Computed values

Task: estimate the r²SCAN + spin-orbit coupling result for p-type carriers in AgMg2InS4 (silver magnesium indium sulfide) (space group I-42m, No. 121).
Answer: Seebeck coefficient at room temperature and a carrier concentration of 1e+18 cm⁻³ 685 μV K⁻¹, Seebeck coefficient at room temperature and a carrier concentration of 1e+19 cm⁻³ 488 μV K⁻¹, Seebeck coefficient at room temperature and a carrier concentration of 1e+20 cm⁻³ 297 μV K⁻¹ and Seebeck coefficient at room temperature and a carrier concentration of 1e+21 cm⁻³ 140 μV K⁻¹